With WC, we obtain for tetragonal diiron boride [I4/mcm] (remark: doubtful: it includes the strain energy of another functional's geometry) an E_form of -0.33 eV atom⁻¹. When it is measured, the formation enthalpy is -17 kcal/mol (298 K).

Calculations on fluorite-type PtGa2 [Fm-3m] with r2SCAN yield an E_form of -0.63 eV atom⁻¹.